Computed values

crystal  space group  functional  lowest optical phonon at the zone centre (negative if imaginary) [cm⁻¹]
Fr2NaTlF6  Fm-3m, cubic  HSE06  53.62